Computed values

| compound | symmetry | system | theory | remark | trap level Et − Ev (2+/0) [eV] | trap depth Ec − Et (2+/0) [eV] |
|---|---|---|---|---|---|---|
| BiLaBa2O6 | C2/m | V_O defect, 4i site at (0.27, 0, 0.19) | r²SCAN with HSE06 band edges | further charges may be stable | 2.13 | 1.37 |